DFT-r2SCAN predicts that AlGaAsP in I2_12_12_1 has a unit cell volume of 347.3 Å³, a number of formula units Z of 4 and a volume per atom of 21.70 Å³.
HSEsol+SOC predicts that TiNb2C2 in Immm has a unit cell volume of 125.0 Å³, a number of formula units Z of 2 and a volume per atom of 12.50 Å³.
DFT-r2SCAN predicts that Cu2ScGe2 in I4/mmm has a volume of the unit cell (Z = 2) of 156.9 Å³.
DFT-r2SCAN gives RhNb5 in P2/m a unit cell volume of 103.1 Å³ and a number of formula units Z of 1.
r2SCAN+rVV10 predicts that Ba3Ti3O12B2 in P-62m has a cell volume V of 253.6 Å³ and a number of formula units Z of 1.
DFT-r2SCAN predicts that Bi4Na2O7 in C2/c has a unit cell volume of 999.4 Å³ and a number of atoms in the cell of 52.
DFT-PBE gives Sn3HfO8 in P2/m a conventional cell volume (12 atoms) of 151.8 Å³ and a volume per atom of 12.65 Å³.
DFT (LDA) gives BiSnCuTe in R3m a volume of the unit cell (hexagonal axes, 12 atoms) of 360.3 Å³.
r2SCAN+rVV10 gives Al6GaSb7 in P6_3 a conventional cell volume (Z = 2) of 814.0 Å³.
MACE-MPA-0 (machine-learned potential) predicts that Fe3LaSr2O9 in P-3m1 has a cell volume V of 181.8 Å³, a number of formula units Z of 1 and a volume per atom of 12.12 Å³.
PET-OMat-S (machine-learned potential) gives InB3AsPSb2 in P1 a unit cell volume (Z = 1) of 149.6 Å³ and a volume per atom of 18.70 Å³.
DFT (LDA) predicts that PbPd2Yb in Fm-3m has a unit cell volume of 297.6 Å³ and a number of formula units Z of 4.
DFT-r2SCAN predicts that NbFeBiSrO6 in R3 has a unit-cell volume (hexagonal axes, 30 atoms) of 395.5 Å³.
HSEsol predicts that HfW2N in P4/nmm has a unit cell volume of 108.6 Å³ and a number of atoms in the cell of 8.
r2SCAN+rVV10 gives Rb3KTh2Se6 in C2/m a unit-cell volume of 812.6 Å³ and a number of formula units Z of 2.
PET-OMat-S (machine-learned potential) predicts that In3WNb2Hf6 in Cmmm has a conventional cell volume (24 atoms) of 499.6 Å³ and a volume per atom of 20.82 Å³.